Simulation summary

| crystal | symmetry | method | result |
|---|---|---|---|
| K2TlAgH4 | Imm2 | PET-MAD-S 1.6 (machine-learned potential) | unit-cell volume 288.4 Å³; number of formula units Z 2 |
| CaCo2O4 | Pnma | r2SCAN | unit-cell volume 260.2 Å³; number of atoms in the cell 28 |